Simulation summary

Formula & Space group & Method & Result \\
\hline
Sc$_{2}$TiAlC & P4/mmm & LDA & unit cell volume (5 atoms) 80.15 Å³ \\
LiAcPb$_{2}$Se$_{4}$ & I4/mmm & r2SCAN+SOC & unit cell volume (Z = 2) 463.9 Å³ \\
CaAuAg & Imm2 & r²SCAN & unit cell volume (Z = 4) 270.9 Å³ \\
LiIn & R-3m & LDA & unit cell volume (hexagonal axes, 6 atoms) 118.6 Å³; volume per atom 19.77 Å³ \\